When the (10-10) surface of La3CoAl3Si2 [P-62m] (6.1 Å film) is calculated with PBEsol+DMFT, the electronic heat capacity coefficient γ is 19.251 mJ/(mol K²). We ran PBEsol+DMFT on MoPO5 [C2/c] and found that its electronic heat capacity coefficient γ is 30.205 mJ/(mol K²). We ran PBEsol+DMFT on Fe3CoSi4 [R3] and found that its electronic heat capacity coefficient γ is 36.512 mJ/(mol K²). When Co4PtNi4(1 1 0) surface [I4/mmm] (15.9 Å film) is calculated with PBEsol+DMFT, the electronic heat capacity coefficient γ is 339.57 mJ/(mol K²). When a film with its surfaces parallel to the (001) planes of Ta2Rh2In (about 8 Å thick (on the ordered crystal's own axes)) is calculated with PBEsol+DMFT, the electronic heat capacity coefficient γ is 11.570 mJ/(mol K²). We ran PBEsol+DMFT on YVGe [P4/nmm] and found that its electronic heat capacity coefficient γ is 15.696 mJ/(mol K²). We ran PBEsol+DMFT on HfZrIrCo [F-43m] (remark: not the ground state) and found that its electronic heat capacity coefficient γ is 20.792 mJ/(mol K²). We ran PBEsol+DMFT on Nb3CrAl2C2(11-20) surface [P3m1] (4.6 Å film) and found that its electronic heat capacity coefficient γ is 14.096 mJ/(mol K²). When TiNiRu5 [P4/mmm] is calculated with PBEsol+DMFT, the electronic heat capacity coefficient γ is 26.047 mJ/(mol K²). We ran PBEsol+DMFT on RhCo4 [I4/mmm] and found that its electronic heat capacity coefficient γ is 61.90 mJ/(mol K²). When Fe3Al2Si [P-3m1] is calculated with PBEsol+DMFT, the electronic heat capacity coefficient γ is 21.546 mJ/(mol K²). When Sc3Co [P63/mmc] is calculated with PBEsol+DMFT, the electronic heat capacity coefficient γ is 18.124 mJ/(mol K²).